Simulation summary

GaNaK<sub>2</sub>H<sub>2</sub>F<sub>4</sub> (I4/mmm) by r2SCAN+rVV10 → magnetic moment per formula unit 0.00 μB
Y<sub>2</sub>Sr<sub>2</sub>CP<sub>2</sub> (Cm) by r2SCAN (remark: the magnetic order is undecided) → net magnetic moment 0.33 μB per formula unit
Lu<sub>2</sub>Ba<sub>3</sub>O<sub>6</sub> (R-3c) by r2SCAN → net moment per formula unit 0.00 μB
MgZnTeSe (R3m) by HSE06 → magnetic moment 0.00 μB/formula unit